DFT results

compound  space group  system  method  remark  result
orthorhombic SrCuScSe2S  Cmcm  Mg_Cu defect  r2SCAN with HSE06 band edges  further charges may be stable  donor level (+1/0) above E_v 1.59 eV; donor level (+1/0) below E_c 0.03 eV
tetragonal Cu2InBS4  I-4  electrons as charge carriers  r2SCAN + spin-orbit coupling  -  (PF/τ)_max (300 K, abs(S) ≥ 100 μV/K) 1.9 ×10¹⁰ W/(m K² s); (PF/τ)_max (600 K, abs(S) ≥ 100 μV/K) 5.3 ×10¹⁰ W/(m K² s); (PF/τ)_max (900 K, abs(S) ≥ 100 μV/K) 18 ×10¹⁰ W/(m K² s)
cubic Cs2KZrCl6  Fm-3m  -  r2SCAN+rVV10  -  occupation n_3p per Cl atom 5.6; mean energy of the filled chlorine 3p states measured from the valence band edge -5.18 eV
Cu7Co  Fm-3m  on the lattice of Rh7Co  PBEsol+DMFT  -  maximum long-time d-shell magnetic moment in the paramagnetic phase 1.771 μ_B; maximum instantaneous local moment of a d shell 1.913 μ_B